{"formula": "InMgAgF6", "sg": "P4_2nm, no. 102", "case": "indium antisite on the magnesium site (In_{Mg}), Δμ at the growth limit of lowest defect ΔHf", "xc": "r²SCAN with HSE06 band edges", "formation energy (charge -1, Fermi level at VBM) [eV]": 4.99}
{"formula": "Na2RbBO3", "sg": "Pmmn, no. 59", "case": "chromium substitutional on sodium (Cr_{Na}), Δμ at the growth limit of lowest defect ΔHf", "xc": "r²SCAN with HSE06 band edges", "formation energy (charge +3, Fermi level at VBM) [eV]": -2.45, "formation energy (charge +2, Fermi level at VBM) [eV]": -2.83, "formation energy (charge +1, Fermi level at VBM) [eV]": -1.28, "formation energy (charge 0, Fermi level at VBM) [eV]": 2.55, "formation energy (charge -1, Fermi level at VBM) [eV]": 7.82}
{"formula": "GaZnCuSe3", "sg": "Cm, no. 8", "case": "fluorine substitutional on selenium (F_{Se}), 2a site at x = 0.5, y = 0, z = 0.76, growth conditions giving the lowest defect formation energy", "xc": "r²SCAN with HSE06 band edges", "formation energy (charge +1, Fermi level at VBM) [eV]": 0.93, "formation energy (charge -1, Fermi level at VBM) [eV]": 2.82}
{"formula": "MgCoBO4", "sg": "Pnma", "case": "Al on Mg's site, in the growth that favours it most", "xc": "r²SCAN with HSE06 band edges", "formation energy (charge +1, Fermi level at VBM) [eV]": -1.97, "formation energy (charge 0, Fermi level at VBM) [eV]": 1.29}
{"formula": "ordered GeTe0.5Se0.5", "sg": "R3m, no. 160", "case": "hydrogen at an interstitial site (H_{i}), Δμ at the growth limit of lowest defect ΔHf", "xc": "r²SCAN+rVV10 with HSE06 band edges", "formation energy (charge +1, Fermi level at VBM) [eV]": 1.48, "formation energy (charge 0, Fermi level at VBM) [eV]": 0.89, "formation energy (charge -1, Fermi level at VBM) [eV]": 0.91}
{"formula": "ZrRhNaO4", "sg": "Imma, no. 74", "case": "zirconium monovacancy (V_{Zr}), Δμ at the growth limit of lowest defect ΔHf", "xc": "r²SCAN with HSE06 band edges", "formation energy (charge -2, Fermi level at VBM) [eV]": 4.22, "formation energy (charge -3, Fermi level at VBM) [eV]": 6.16, "formation energy (charge -4, Fermi level at VBM) [eV]": 8.32}
{"formula": "Au3SbS3", "sg": "R3c", "case": "Se on S's site, in the growth that favours it most", "xc": "r²SCAN with HSE06 band edges", "formation energy (charge 0, Fermi level at VBM) [eV]": 0.06, "formation energy (charge -2, Fermi level at VBM) [eV]": 4.52}
{"formula": "1T-ZrS2", "case": "oxygen substitutional on sulfur (O_{S}), Δμ at the growth limit of lowest defect ΔHf", "xc": "r²SCAN+rVV10 with HSE06 band edges", "formation energy (charge 0, Fermi level at VBM) [eV]": 0.71}
{"formula": "ordered Cd0.75Zn0.25Te", "sg": "P-43m, no. 215", "case": "zinc antisite on the cadmium site (Zn_{Cd}), Δμ at the growth limit of lowest defect ΔHf", "xc": "r²SCAN+rVV10 with HSE06 band edges", "formation energy (charge 0, Fermi level at VBM) [eV]": 0.04}
{"formula": "Te2O3F2", "sg": "P-1, no. 2", "case": "oxygen monovacancy (V_{O}), Wyckoff position 2i (0.39, 0.15, 0.07), at the chemical potential limit that most favours the defect", "xc": "r²SCAN+rVV10 with HSE06 band edges", "remark": "further charges may be stable", "formation energy (charge +2, Fermi level at VBM) [eV]": -3.16, "formation energy (charge +1, Fermi level at VBM) [eV]": -0.34, "formation energy (charge 0, Fermi level at VBM) [eV]": 1.28, "formation energy (charge -1, Fermi level at VBM) [eV]": 5.04, "formation energy (charge -2, Fermi level at VBM) [eV]": 7.96}
{"formula": "α-PbO2-type GeO2", "case": "oxygen monovacancy (V_{O}), Δμ at the growth limit of lowest defect ΔHf", "xc": "r²SCAN with HSE06 band edges", "remark": "further charges may be stable", "formation energy (charge +2, Fermi level at VBM) [eV]": -3.35, "formation energy (charge +1, Fermi level at VBM) [eV]": -0.53, "formation energy (charge 0, Fermi level at VBM) [eV]": 2.23}
{"formula": "In2CaS4", "sg": "Cccm, no. 66", "case": "nitrogen substitutional on sulfur (N_{S}), Wyckoff 8l, (x, y, z) = (0.21, 0.93, 0), allowed chemical potentials minimizing the defect's ΔHf", "xc": "r²SCAN with HSE06 band edges", "remark": "further charges may be stable", "formation energy (charge +3, Fermi level at VBM) [eV]": 1.49, "formation energy (charge +2, Fermi level at VBM) [eV]": 1.41, "formation energy (charge +1, Fermi level at VBM) [eV]": 2.11, "formation energy (charge 0, Fermi level at VBM) [eV]": 3.40, "formation energy (charge -1, Fermi level at VBM) [eV]": 4.63}
{"formula": "GaBi25O39", "sg": "P1, no. 1", "case": "gallium antisite on the bismuth site (Ga_{Bi}), 1a site at x = 0.25, y = 0.07, z = 0.58, growth conditions giving the lowest defect formation energy", "xc": "r²SCAN with HSE06 band edges", "remark": "further charges may be stable", "formation energy (charge 0, Fermi level at VBM) [eV]": 0.54, "formation energy (charge -1, Fermi level at VBM) [eV]": 3.65, "formation energy (charge -2, Fermi level at VBM) [eV]": 6.14}
{"formula": "half-Heusler RuVSb", "sg": "F-43m, no. 216", "case": "vanadium monovacancy (v_{V}), Δμ at the growth limit of lowest defect ΔHf", "xc": "r²SCAN with HSE06 band edges", "formation energy (charge -3, Fermi level at VBM) [eV]": 4.00}
{"formula": "ordered Cd0.875Zn0.125Te", "sg": "F-43m, no. 216", "case": "fluorine substitutional on tellurium (F_{Te}), lattice site 16e (0.38, 0.38, 0.38), growth environment where the defect forms most readily", "xc": "r²SCAN+rVV10 with HSE06 band edges", "formation energy (charge +1, Fermi level at VBM) [eV]": 0.67, "formation energy (charge 0, Fermi level at VBM) [eV]": 2.19, "formation energy (charge -1, Fermi level at VBM) [eV]": 2.79}
{"formula": "ScCuBaTe2Se", "sg": "Cmcm, no. 63", "case": "fluorine substitutional on selenium (F_{Se}), Δμ at the growth limit of lowest defect ΔHf", "xc": "r²SCAN+rVV10 with HSE06 band edges", "remark": "further charges may be stable", "formation energy (charge +1, Fermi level at VBM) [eV]": 1.21, "formation energy (charge 0, Fermi level at VBM) [eV]": 2.21}
{"formula": "TbTaO4", "sg": "C2/c", "case": "Cl on O's site, site 8f at 0.16 0.29 0.66, in the growth that favours it most", "xc": "r²SCAN with HSE06 band edges", "remark": "further charges may be stable", "formation energy (charge +1, Fermi level at VBM) [eV]": -1.66, "formation energy (charge 0, Fermi level at VBM) [eV]": 2.59, "formation energy (charge -1, Fermi level at VBM) [eV]": 7.36}
{"formula": "In3AgP2Te2", "sg": "P-4m2, no. 115", "case": "tellurium monovacancy (V_{Te}), Δμ at the growth limit of lowest defect ΔHf", "xc": "r²SCAN+rVV10 with HSE06 band edges", "formation energy (charge 0, Fermi level at VBM) [eV]": 1.18, "formation energy (charge -2, Fermi level at VBM) [eV]": 2.93}
{"formula": "tetragonal PbO", "case": "vanadium substitutional on lead, Δμ at the growth limit of lowest defect ΔHf", "xc": "r²SCAN+rVV10 with HSE06 band edges", "remark": "further charges may be stable", "formation energy (charge +1, Fermi level at VBM) [eV]": 1.14, "formation energy (charge 0, Fermi level at VBM) [eV]": 2.88, "formation energy (charge -1, Fermi level at VBM) [eV]": 5.24}
{"formula": "majindeite (Mo3Mg2O8)", "case": "dysprosium substitutional on magnesium (Dy_{Mg}), Wyckoff position 2b at (1/3, 2/3, 0.44), growth conditions that minimize the defect formation energy", "xc": "r²SCAN with HSE06 band edges", "remark": "further charges may be stable", "formation energy (charge +1, Fermi level at VBM) [eV]": -0.74}
{"formula": "ordered ZnTe0.8S0.2", "sg": "Imm2, no. 44", "case": "lithium substitutional on zinc (Li_{Zn}), 2a site at x = 0, y = 0, z = 0, growth conditions giving the lowest defect formation energy", "xc": "r²SCAN+rVV10 with HSE06 band edges", "formation energy (charge 0, Fermi level at VBM) [eV]": 0.44, "formation energy (charge -1, Fermi level at VBM) [eV]": 0.49}
{"formula": "perovskite ScYO3", "case": "yttrium antisite on the scandium site (Y_{Sc}), Δμ at the growth limit of lowest defect ΔHf", "xc": "r²SCAN with HSE06 band edges", "remark": "further charges may be stable", "formation energy (charge 0, Fermi level at VBM) [eV]": 0.78}
{"formula": "WY6O12", "sg": "R-3, no. 148", "case": "yttrium monovacancy (V_{Y}), Δμ at the growth limit of lowest defect ΔHf", "xc": "r²SCAN with HSE06 band edges", "formation energy (charge +3, Fermi level at VBM) [eV]": 2.09, "formation energy (charge +1, Fermi level at VBM) [eV]": 3.77, "formation energy (charge 0, Fermi level at VBM) [eV]": 5.48, "formation energy (charge -1, Fermi level at VBM) [eV]": 7.09, "formation energy (charge -2, Fermi level at VBM) [eV]": 8.52, "formation energy (charge -3, Fermi level at VBM) [eV]": 10.41}
{"formula": "Cd2HgTe2Se", "sg": "Cmc2_1, no. 36", "case": "nitrogen substitutional on selenium (N_{Se}), Δμ at the growth limit of lowest defect ΔHf", "xc": "r²SCAN+rVV10 with HSE06 band edges", "formation energy (charge 0, Fermi level at VBM) [eV]": 4.00, "formation energy (charge -1, Fermi level at VBM) [eV]": 4.02}